Crystal  Symmetry  Theory  Result
YScO4  Cm  MACE-MPA-0 (machine-learned potential)  cell volume V 145.4 Å³; number of formula units Z 2
Hf3SnSe8  P2/m  SCAN+rVV10  unit cell volume 307.4 Å³; number of formula units Z 1; volume per atom 25.61 Å³
rock-salt InP  Fm-3m  GGA-PBEsol  unit cell volume (8 atoms) 162.6 Å³
zirconium(IV) chloride  P2/c  PBE+D3  cell volume 278.1 Å³; number of atoms in the cell 10
KNa2BP2  I4/mmm  r²SCANh  cell volume (Z = 2) 307.5 Å³
ZrV2B2  I4/mmm  TM  conventional cell volume 115.6 Å³; number of formula units Z 2; volume per atom 11.56 Å³
CaLa2Te3  P-3m1  DFT-LDA  unit cell volume 188.1 Å³; number of formula units Z 1
Mg2ZnSe2S  Cc  r²SCAN+rVV10  cell volume (24 atoms) 566.4 Å³
Cu  Fm-3m  DFT-LDA  unit-cell volume (4 atoms) 43.90 Å³
GaAlAs2  Pmc21  GGA-PBEsol  cell volume (8 atoms) 182.4 Å³
Cu3Au-type Pt3Mg  -  GGA-PBEsol  cell volume V (Z = 1) 59.74 Å³; volume per atom 14.94 Å³
NiIr8  I4/mmm  r2SCAN meta-GGA  cell volume V (18 atoms) 249.7 Å³